Calculated properties

Within r2SCAN, MnPt8Al2 (C2/m) is found to have a magnetic moment of 0.00 μB per formula unit.

ScReOs2B2 (P-62m) was studied in r2SCAN, where its magnetic moment equals 0.00 μB per formula unit.

Within r2SCAN, orthorhombic LaCo2In (Pmma) is found to have a magnetic moment of 0.00 μB per formula unit.

Within optB86b-vdW, tetragonal NiCo3Al2 (P4/mmm) (remark: another spin order may be lower) is found to have a magnetic moment of 2.14 μB per formula unit.

triclinic BaCoNb2O8 (P-1) was studied in r²SCAN+U, where its magnetic moment equals 0.00 μB per formula unit.

cubic perovskite lanthanum iron oxide was studied in LAK (remark: another spin order may be lower), where its magnetic moment equals 4.71 μB per formula unit.

monoclinic Ag2MgSiSe3S (Cm) was studied in r²SCAN+rVV10, where its magnetic moment equals 0.00 μB per formula unit.

TiTa4N5 (P63/mmc) was studied in r2SCAN, where its magnetic moment equals 0.00 μB per formula unit.

tetragonal CaDy4Zn5 (P4/mmm) was studied in r2SCAN (remark: 4f moments left out), where its magnetic moment equals 0.00 μB per formula unit.

Within r²SCAN+U, Cs2CaPuCl6 (Fm-3m) is found to have a magnetic moment of 6.0 μB per formula unit.

monoclinic KCo3F7 (C2/c) was studied in r2SCAN (remark: another spin order may be lower), where its magnetic moment equals 9.00 μB per formula unit.

Within r2SCAN, tetragonal CaZr2Ir2 (I4/mmm) is found to have a magnetic moment of 0.00 μB per formula unit.

cubic Pb2Y2O7 (Fd-3m) was studied in r2SCAN, where its magnetic moment equals 0.00 μB per formula unit.

Within r²SCAN+rVV10, FeNb2S4 (Cc) is found to have a magnetic moment of 0.00 μB per formula unit.

Within r2SCAN, orthorhombic CsFeO2 (Ima2) is found to have a magnetic moment of 0.00 μB per formula unit.

hexagonal TaSi2P4 (P6_3/mmc) was studied in r²SCAN+D4, where its magnetic moment equals 0.00 μB per formula unit.